DFT results

| Formula | Symmetry | Method | Result |
|---|---|---|---|
| CoPt5 | C2/m, monoclinic | PET-OMat-S (machine-learned potential) | volume of the conventional unit cell 179.8 Å³; number of formula units Z 2; volume per atom 14.99 Å³ |
| Hg3TaW2S6 | Amm2, orthorhombic | r²SCAN+rVV10 | volume of the conventional unit cell 487.2 Å³; number of atoms in the cell 24; volume per atom 20.30 Å³ |
| Ca2ZrTiO6 | Fm-3m | DFT (PBEsol) | volume of the conventional unit cell (40 atoms) 500.9 Å³ |
| Mo3Fe2 | P4/mmm, tetragonal | r2SCAN meta-GGA | volume of the conventional unit cell 141.9 Å³; number of atoms in the cell 10 |
| NiCuAl2 | P4/mmm, tetragonal | r2SCAN meta-GGA | volume of the conventional unit cell (Z = 1) 49.00 Å³ |
| LiSr4Nb3O12 | Im-3m | mBEEF | volume of the conventional unit cell (Z = 2) 523.3 Å³ |
| ordered CuI0.75Br0.25 | Cm, monoclinic | r2SCAN meta-GGA | volume of the conventional unit cell 493.3 Å³; number of atoms in the cell 16; volume per atom 30.83 Å³ |
| Li2PbGeTe4 | I-4, tetragonal | DFT (PBEsol) | volume of the conventional unit cell (Z = 2) 543.6 Å³; volume per atom 33.97 Å³ |
| tungsten mononitride | P6_3mc, hexagonal | DFT (PBEsol) | volume of the conventional unit cell (Z = 2) 46.38 Å³ |
| gallium antimonate | P2/c, monoclinic | r2SCAN meta-GGA | volume of the conventional unit cell (Z = 2) 126.7 Å³; volume per atom 10.56 Å³ |
| Zr2CN | R-3m | DFT (PBEsol) | volume of the conventional unit cell (hexagonal axes, 24 atoms) 294.9 Å³ |
| YPaPt2 | Pmmn, orthorhombic | DFT (PBEsol) | volume of the conventional unit cell (8 atoms) 173.4 Å³ |